When HfZrMnFe in F-43m is calculated with r2SCAN, the DOS at EF with SOC is 0.99 per eV per atom and the spin-orbit-corrected cohesive energy E_coh is 4.90 eV atom⁻¹.
When tetragonal palladium gold oxide (PdAu2O4) in P4/ncc, No. 130 is calculated with r2SCAN, the DOS at EF with SOC is 0.10 per eV per atom.
We ran r2SCAN on Hf8Zn2C3N3 in P-3m1 and found that its DOS at EF with SOC is 0.29 per eV per atom and its spin-orbit-corrected cohesive energy E_coh is 6.68 eV atom⁻¹.
When Mg3Au4Zn7 in C2/m is calculated with r2SCAN, the DOS at EF with SOC is 0.23 per eV per atom.
When orthorhombic intermetallic La2Pt3Sn5 in Cmc2_1, No. 36 is calculated with r2SCAN, the DOS at EF with SOC is 0.23 per eV per atom.
We ran r2SCAN on trigonal intermetallic Y2Au7Al12 in P-3, No. 147 and found that its DOS at EF with SOC is 0.30 per eV per atom.
We ran r²SCAN+rVV10 on K2Au2PuTe4 in C2/m and found that its DOS at EF with SOC is 0.52 per eV per atom.
We ran r2SCAN on TiIr3Ga2 in P4/mmm and found that its DOS at EF with SOC is 0.31 per eV per atom.
When Co5PtTe12 in C2/m is calculated with r²SCAN+rVV10, the DOS at EF with SOC is 0.44 per eV per atom.
When tetragonal intermetallic HfTaAg in P4/nmm, No. 129 is calculated with r2SCAN, the DOS at EF with SOC is 0.81 per eV per atom.
When tetragonal lanthanum platinum silver germanide (La2Pt4AgGe3) in P-4m2, No. 115 is calculated with r2SCAN, the DOS at EF with SOC is 0.47 per eV per atom.
We ran r2SCAN on Hf3GaC in Cmcm and found that its DOS at EF with SOC is 0.47 per eV per atom.
When tetragonal intermetallic Nb2W3 in I4/mmm, No. 139 is calculated with r2SCAN, the DOS at EF with SOC is 0.45 per eV per atom and the spin-orbit-corrected cohesive energy E_coh is 7.14 eV atom⁻¹.
We ran r2SCAN on orthorhombic intermetallic TiPt3 in Pmmn, No. 59 and found that its DOS at EF with SOC is 0.37 per eV per atom and its spin-orbit-corrected cohesive energy E_coh is 5.88 eV atom⁻¹.
When tetragonal lanthanum rhodium platinum boride (LaRh2PtB) in P4/mmm, No. 123 is calculated with r2SCAN, the DOS at EF with SOC is 0.13 per eV per atom and the spin-orbit-corrected cohesive energy E_coh is 5.93 eV atom⁻¹.
When monoclinic intermetallic Cu5Au6Ga in P2/m, No. 10 is calculated with r2SCAN, the DOS at EF with SOC is 0.29 per eV per atom.
We ran r2SCAN on tetragonal intermetallic La2Pd4InSn3 in P-4m2, No. 115 and found that its DOS at EF with SOC is 0.57 per eV per atom.
When tetragonal intermetallic TiMoSn in I4/mmm, No. 139 is calculated with r2SCAN, the DOS at EF with SOC is 0.86 per eV per atom.
When orthorhombic intermetallic Ti12Al3Sn in Pmmm, No. 47 is calculated with r2SCAN, the DOS at EF with SOC is 1.02 per eV per atom.
When Ca3CoIn3Sn2 in P-62m is calculated with r2SCAN, the DOS at EF with SOC is 0.24 per eV per atom.
When cubic barium palladium americium oxide (Ba2PdAmO6) in Fm-3m, No. 225 is calculated with r2SCAN, the DOS at EF with SOC is 0.27 per eV per atom.
We ran r2SCAN on tetragonal intermetallic Ni2PtAl in P4/mmm, No. 123 and found that its DOS at EF with SOC is 0.47 per eV per atom and its spin-orbit-corrected cohesive energy E_coh is 5.05 eV atom⁻¹.
We ran r2SCAN on tetragonal rhodium tin boride (Rh3SnB) in P4/mbm, No. 127 and found that its DOS at EF with SOC is 0.18 per eV per atom.
When monoclinic Y6SiTe3Se2 in C2/m, No. 12 is calculated with r²SCAN+rVV10, the DOS at EF with SOC is 0.39 per eV per atom.
When HfNb2Al4 in I4/mmm is calculated with r2SCAN, the DOS at EF with SOC is 0.22 per eV per atom and the spin-orbit-corrected cohesive energy E_coh is 5.14 eV atom⁻¹.
When tetragonal intermetallic HfRh2Al5 in I4/mmm, No. 139 is calculated with r2SCAN, the DOS at EF with SOC is 0.47 per eV per atom and the spin-orbit-corrected cohesive energy E_coh is 5.09 eV atom⁻¹.
When orthorhombic intermetallic Ti3Ta in Cmcm, No. 63 is calculated with r2SCAN, the DOS at EF with SOC is 1.10 per eV per atom and the spin-orbit-corrected cohesive energy E_coh is 5.28 eV atom⁻¹.
We ran r2SCAN on hexagonal intermetallic Hf6FeBi2 in P-62m, No. 189 and found that its DOS at EF with SOC is 0.60 per eV per atom.
We ran r2SCAN on Hf2Pt9Ag in P4/mmm and found that its DOS at EF with SOC is 0.70 per eV per atom.
When tetragonal intermetallic Nb5W4Al in P4/mmm, No. 123 is calculated with r2SCAN, the DOS at EF with SOC is 0.43 per eV per atom and the spin-orbit-corrected cohesive energy E_coh is 6.65 eV atom⁻¹.
We ran r²SCAN+U+rVV10 on monoclinic ordered MnI2.5Br0.5 in Pm, No. 6 and found that its DOS at EF with SOC is 0.18 per eV per atom.
We ran r2SCAN on tetragonal intermetallic LaIr3Ga4 in P4/mmm, No. 123 and found that its DOS at EF with SOC is 0.61 per eV per atom.